DFT results

r2SCAN+SOC gives CoRu4Ir4 (space group I4/mmm) a magnetocrystalline anisotropy energy per unit volume of 3.89 MJ/m³, a MAE of 3.0 meV per magnetic atom and a spin magnetisation of 0.10 T.
DFT-r2SCAN predicts that YAgW2O8 (space group P2/c) has a hole effective mass at 8° from the c axis of 1.6 m_e, an effective mass of holes at 8° to the bc-plane normal of 3.2 m_e and a mh* (∥ b) of 11 m_e.
r2SCAN+rVV10 shifted to the HSE06 gap gives ZrHSeI (space group R3m) a refractive index at 589 nm (E ⊥ c) of 3.26 and a c-axis refractive index at 589 nm of 3.02.
DFT-r2SCAN gives YCdCsF6 (space group P312) an average electron effective mass of 0.64 m_e.
r2SCAN+rVV10 predicts that Te3Se (space group C2/m) has a Drude plasma energy ħΩ_p of 9.01 eV, an rms band velocity at the Fermi level of 13.3 ×10⁵ m/s, a resistivity–mean free path product (ρλ) of 8.41 ×10⁻¹⁶ Ω m², a minimum unscreened plasma frequency of 6.11 eV, an ωp,max of 10.22 eV and a resistivity–mean free path product along the best axis of 6.89 ×10⁻¹⁶ Ω m².
r2SCAN, at 300 K with vibrations gives Rh4SbTe3 (space group P6_3/mmc) a phonon-corrected volume V at room temperature from the r2SCAN meta-GGA of 20.00 Å³ per atom.
r2SCAN+rVV10 gives Cr (110)/ZnGa2O4 (001) an interface spacing of 1.27 Å.
r2SCAN+rVV10 predicts that W3Se4S2 (space group P-6m2) has an average electron effective mass of 0.43 m_e.
DFT-HSE06 gives non-crystalline 57SiO2·26SrO·17MgO (remark: a learned potential made the glass) a calculated electronic band gap taking tail states into account of 5.446 eV.
r2SCAN+rVV10 gives PbCa2GeCl8 (space group P2/m) a mean Bader basin volume V_Bader of Ca of 13.3 Å³, a mean Bader basin volume V_Bader of Pb of 24.0 Å³, a mean Bader basin volume V_Bader of Ge of 16.5 Å³ and a mean Bader basin volume V_Bader of Cl of 33.0 Å³.
DFT-r2SCAN gives Ni21Er2B6 (space group Fm-3m) an EFG Vzz (Er) of 0.00 ×10²¹ V/m², an EFG Vzz (B) of 0.21 ×10²¹ V/m², an EFG asymmetry parameter η at the B site of 0.00, an abs(CQ) for B of 0.207 MHz and a highest-frequency B NQR line of 0.104 MHz.
PET-OMAD-S (machine-learned potential) gives AlInMg2Sr (space group I4mm) a lowest zone-centre optic mode frequency (negative when imaginary) of 90.08 cm-1.
r2SCAN+D3(BJ) predicts that a nanosheet of delta-GaSe (space group P6_3mc) (thickness 1 layer) has an energy of cleavage of 0.26 J/m².
DFT (LDA) predicts that MgCdSe2 (space group P-6m2) has a mean atomic volume of 24.8 Å³ per atom.
r2SCAN+U gives Mo2UO8 (space group Pban) an average QTAIM charge of U of 2.93 e, an average QTAIM charge of Mo of 2.78 e and an average QTAIM charge of O of -1.06 e.
DFT-r2SCAN predicts that Hf2MoSn (space group P4/mmm) has a minimum hafnium–molybdenum bond distance d_min of 2.90 Å and a minimum hafnium–tin bond distance d_min of 3.02 Å.
r2SCAN+U predicts that CrFe4Li3O8 (space group C2/m) has an energy above the hull (EAH) of 27 meV/atom and a mass per unit volume of 4.70 g/cm3.
r2SCAN+rVV10 predicts that HoTlS2 (space group R-3m) (temperature: 300 K) has a lattice component of thermal conductivity (κl) of 2.0 W m-1 K-1, an isotopically pure lattice thermal conductivity of 2.0 W m-1 K-1, a phonon thermal conductivity for a grain size of 100 nm of 1.6 W m-1 K-1, a lattice thermal diffusivity αL of 1.3 mm²/s, an isochoric volumetric heat capacity of 1.55 MJ/(m³ K) and a heat-capacity-weighted anharmonic linewidth (% of frequency) of 3.7.
G0W0+BSE predicts that CsHO (space group Cmc2_1) (+3% equibiaxial strain in (001)) has an Eb^exc of the direct-exciton ground state of 0.699 eV and a refractive index n at 589 nm with electron-hole interaction of 1.759.
DFT-r2SCAN predicts that Sn3CdSe2Te2 (space group R3m) (using the CdPb3Se2Te2 cell parameters) has an average nearest-neighbor distance of 2.955 Å and a ⟨d⟩ from the Sn site to its 6 NNs of 3.159 Å.
DFT-r2SCAN predicts that η-phase (Ni2Nb3Si) has a plasma frequency of 1.6 eV, a root-mean-square Fermi velocity of 0.14 ×10⁶ m/s, a density of states at the Fermi level for both spins of 0.78 per eV per atom, a dimensionless electron–phonon coupling (EPC) strength λ of 0.68, a transport electron-phonon coupling constant of 0.68 and a λtr-weighted median phonon energy of 16 meV.
DFT-r2SCAN predicts that CaSc2S4 (space group Pnma) (at 600 K) has a median speed of heat-carrying phonons along the highest-κ direction of 2.3 km s⁻¹ and a median lifetime of phonons carrying heat along the best-conducting direction of 1.3 ps.
r2SCAN shifted to the HSE06 gap predicts that NpAc2LaO8 (space group P2/m) has a principal index of refraction at λ = 589 nm with vibration direction 34° from c of 2.40, a refractive index n along [010] at λ = 589 nm of 2.49 and a refractive index at 589 nm for light polarized at 39° to a of 2.55.
rVV10 gives ordered NI0.5Br0.5Cl (space group P-1) a reciprocal of the direction-averaged inverse hole effective mass of 1.289 m_e, a Hill shear modulus of 4.43 GPa, an E_VRH of 11.37 GPa, an excess enthalpy over a mechanical mixture of P-1 NBrCl and P-1 NICl of 0.843 meV/atom and a Poisson's ratio from the Hill-averaged bulk and shear moduli of 0.284.